Computed values

At the DFT (r2SCAN) level, TlLa₃C (Pm-3m) shows a C11 of 114 GPa, a C12 of 31.7 GPa and a C44 of 38.0 GPa.
At the DFT (r2SCAN) level, SrCoNiAs2 (I-4m2) shows a C11 of 166 GPa, a C12 of 28.2 GPa, a C13 of 56.9 GPa, a C33 of 76.2 GPa, a C44 of 44.5 GPa and a C66 of 46.5 GPa.
According to DFT (r2SCAN), PtSi (Cmcm) has a C44 of 88.9 GPa, a C55 of 18.1 GPa and a C66 of 14.2 GPa.
According to DFT (r2SCAN), BaC₂O₄ (P-1) has a C45 of 2.3 GPa, a C46 of -3.7 GPa and a C56 of -1.5 GPa.